When LaRuSi2 [Cmcm] is calculated with GGA-PBEsol, the Debye temperature derived from elastic moduli is 408.9 K. When tetragonal PbHg2MgS4 [I-4] is calculated with GGA-PBEsol, the Debye temperature derived from elastic moduli is 106.9 K. We ran GGA-PBEsol on Zr2CdAl [P4/mmm] and found that its Debye temperature derived from elastic moduli is 315.4 K. When monoclinic CsTlIn2Cl4 [P2/m] is calculated with GGA-PBEsol, the Debye temperature derived from elastic moduli is 126.1 K. We ran GGA-PBEsol on rhombohedral YSiO [R-3m] and found that its Debye temperature derived from elastic moduli is 512.8 K. When rhombohedral Ba4SrCa3Te8 [R-3m] is calculated with PET-MAD-S 1.6 (machine-learned potential), the Debye temperature derived from elastic moduli is 201.6 K. We ran PET-OMAD-S (machine-learned potential) on tetragonal Cu2AgVTe4 [P-42m] and found that its Debye temperature derived from elastic moduli is 155.6 K. We ran MACE-MPA-0 (machine-learned potential) on monoclinic PbGeO4 [P21/c] and found that its Debye temperature derived from elastic moduli is 427.7 K. We ran GGA-PBEsol on tetragonal TaRh2Al [P4/mmm] and found that its Debye temperature derived from elastic moduli is 427.5 K. When tetragonal Y2RuMg [P4/mmm] is calculated with HSE, the Debye temperature derived from elastic moduli is 286.0 K. We ran GGA-PBEsol on MnRh2Ga [Fm-3m] and found that its Debye temperature derived from elastic moduli is 434.9 K.